Simulation summary

amorphous Zn0.46Ga0.35Sn0.19O1.365 was studied in r2SCAN+rVV10 (remark: a learned potential made the glass), where its vibrational entropy S_vib at 300 K equals 2.55 k_B per atom and its vibrational zero-point energy equals 65.0 meV/atom.
amorphous Si0.56B0.25P0.1Li0.09O1.79 was studied in r2SCAN+rVV10 (remark: a learned potential made the glass; the cells have voids), where its vibrational entropy S_vib at 300 K equals 1.71 k_B per atom and its vibrational zero-point energy equals 109 meV/atom.
amorphous Zn0.47Sn0.37Ga0.16O1.45 was studied in r2SCAN+rVV10 (remark: a learned potential made the glass), where its vibrational entropy S_vib at 300 K equals 2.55 k_B per atom and its vibrational zero-point energy equals 64.4 meV/atom.
Within r2SCAN+rVV10, amorphous Hf0.86Ti0.14O2 (remark: a learned potential made the glass) is found to have a vibrational entropy S_vib at 300 K of 2.38 k_B per atom and a vibrational zero-point energy of 68.7 meV/atom.
Within r2SCAN+rVV10, amorphous Al62Si38 oxynitride with 50% N (remark: a learned potential made the glass) is found to have a vibrational entropy S_vib at 300 K of 1.42 k_B per atom and a vibrational zero-point energy of 99.5 meV/atom.
amorphous Nb0.54Hf0.46O2.27 was studied in r2SCAN+rVV10 (remark: a learned potential made the glass), where its vibrational entropy S_vib at 300 K equals 2.37 k_B per atom and its vibrational zero-point energy equals 70.5 meV/atom.
Within r2SCAN+rVV10, amorphous Zn0.43In0.33Sn0.24O1.41 (remark: a learned potential made the glass) is found to have a vibrational entropy S_vib at 300 K of 2.71 k_B per atom and a vibrational zero-point energy of 61.0 meV/atom.
amorphous Al0.95Ta0.05O1.55 was studied in r2SCAN+rVV10 (remark: a learned potential made the glass), where its vibrational entropy S_vib at 300 K equals 1.60 k_B per atom and its vibrational zero-point energy equals 90.4 meV/atom.
amorphous In0.65Sn0.35O1.68 was studied in r2SCAN+rVV10 (remark: a learned potential made the glass), where its vibrational entropy S_vib at 300 K equals 2.59 k_B per atom and its vibrational zero-point energy equals 63.4 meV/atom.
amorphous Al0.73Si0.22Ba0.05O1.585 was studied in r2SCAN+rVV10 (remark: a learned potential made the glass), where its vibrational entropy S_vib at 300 K equals 1.72 k_B per atom and its vibrational zero-point energy equals 92.5 meV/atom.
Within DFT-r2SCAN, amorphous Fe0.44Co0.37Nb0.12Si0.07 (remark: a learned potential made the glass; some cells are partly ordered) is found to have a vibrational entropy S_vib at 300 K of 3.54 k_B per atom and a vibrational zero-point energy of 37.3 meV/atom.
Within DFT-r2SCAN, amorphous Co61B34W5 (remark: a learned potential made the glass) is found to have a vibrational entropy S_vib at 300 K of 2.67 k_B per atom and a vibrational zero-point energy of 57.9 meV/atom.
Within r2SCAN+rVV10, amorphous Si0.73C0.27 (ρ = 2.223 g/cm³) (remark: a learned potential made the glass) is found to have a vibrational entropy S_vib at 300 K of 1.92 k_B per atom and a vibrational zero-point energy of 76.3 meV/atom.
amorphous In0.43Ga0.4Zn0.17O1.42 was studied in r2SCAN+rVV10 (remark: a learned potential made the glass), where its vibrational entropy S_vib at 300 K equals 2.59 k_B per atom and its vibrational zero-point energy equals 64.0 meV/atom.
Within r2SCAN+rVV10, amorphous P9Se91 (remark: a learned potential made the glass) is found to have a vibrational entropy S_vib at 300 K of 5.17 k_B per atom and a vibrational zero-point energy of 26.7 meV/atom.
amorphous BSiOxNy (B:Si = 53:47, O:N = 50:50) was studied in r2SCAN+rVV10 (remark: a learned potential made the glass), where its vibrational entropy S_vib at 300 K equals 1.31 k_B per atom and its vibrational zero-point energy equals 123 meV/atom.
Within r2SCAN+rVV10, amorphous Sb47Ge15Te38 (remark: a learned potential made the glass) is found to have a vibrational entropy S_vib at 300 K of 5.77 k_B per atom and a vibrational zero-point energy of 18.7 meV/atom.
Within r2SCAN+rVV10, amorphous Ge0.31Sb0.11Te0.58 (remark: a learned potential made the glass) is found to have a vibrational entropy S_vib at 300 K of 5.70 k_B per atom and a vibrational zero-point energy of 19.3 meV/atom.
amorphous Fe0.45W0.14Mn0.12B0.29 was studied in DFT-r2SCAN (remark: a learned potential made the glass), where its vibrational entropy S_vib at 300 K equals 2.90 k_B per atom and its vibrational zero-point energy equals 52.9 meV/atom.
Within DFT-r2SCAN, amorphous Cu0.64La0.23Al0.13 (remark: a learned potential made the glass) is found to have a vibrational entropy S_vib at 300 K of 4.74 k_B per atom and a vibrational zero-point energy of 25.7 meV/atom.
Within r2SCAN+rVV10, amorphous Ga0.05Ge0.25Se0.7 (remark: a learned potential made the glass) is found to have a vibrational entropy S_vib at 300 K of 4.82 k_B per atom and a vibrational zero-point energy of 28.3 meV/atom.
Within r2SCAN+rVV10, amorphous Hf0.45Zr0.37Sc0.18O1.91 (remark: a learned potential made the glass) is found to have a vibrational entropy S_vib at 300 K of 2.31 k_B per atom and a vibrational zero-point energy of 68.1 meV/atom.
amorphous carbon-hydrogen (75 at.% C and 25 at.% H, ρ = 1.807 g/cm³) was studied in r2SCAN+rVV10 (remark: a learned potential made the glass), where its vibrational entropy S_vib at 300 K equals 0.700 k_B per atom and its vibrational zero-point energy equals 199 meV/atom.
Within r2SCAN+rVV10, amorphous Ta54Nb46 oxide (remark: a learned potential made the glass; the cells have voids) is found to have a vibrational entropy S_vib at 300 K of 2.42 k_B per atom and a vibrational zero-point energy of 71.7 meV/atom.